DFT results

With r2SCAN, of the electrons alone, at long wavelengths, we obtain for calcium niobium oxynitride (Pmc2$_1$) a birefringence of 0.323 and a refractive index of 2.512.
Calculations on Na3SbSeS3 (R3c) with r2SCAN, of the electrons alone, at long wavelengths yield a birefringence of 0.094 and a refractive index of 2.139.
Calculations on Ba2ZnWO6 (Fm-3m) with r2SCANh, of the electrons alone, at long wavelengths yield a birefringence of 0.000 and a refractive index of 2.090.
With r2SCANh, of the electrons alone, at long wavelengths, we obtain for AsSe$_2$ (C2) a birefringence of 0.781 and a refractive index of 2.650.
With r2SCAN, of the electrons alone, at long wavelengths, we obtain for Li4Al3Ge3Nb5O25 (P1) a birefringence of 0.052 and a refractive index of 2.063.
With r2SCAN, of the electrons alone, at long wavelengths, we obtain for IGZO (R3m) a birefringence of 0.010 and a refractive index of 2.022.
Calculations on Li$_4$Ta$_3$NbO$_{12}$ (R3) with HSE06, of the electrons alone, at long wavelengths yield a birefringence of 0.015 and a refractive index of 2.094.
With r2SCANh, of the electrons alone, at long wavelengths, we obtain for Bi$_2$TeO$_6$ (Cmce) a birefringence of 0.099 and a refractive index of 2.257.
With HSE06, of the electrons alone, at long wavelengths, we obtain for HgAl$_2$Ge$_2$O$_6$ (P-31m) a birefringence of 0.404 and a refractive index of 1.828.
Calculations on α-Bi$_2$O$_2$(SeO$_3$) with r2SCAN, of the electrons alone, at long wavelengths yield a birefringence of 0.123 and a refractive index of 2.186.
With r2SCANh, of the electrons alone, at long wavelengths, we obtain for TiPoO$_4$ (Cc) a birefringence of 0.274 and a refractive index of 2.563.